Calculated properties

Crystal, Space group, Functional, Effective Coulomb repulsion μ* at a phonon energy scale of 25 meV
Ba-Tl-Bi compound Ba2TlBi2, "Immm, orthorhombic", "a calculation of the electrons' pair interaction (RPA screening on LDA's bands, with Morel-Anderson retardation)", 0.19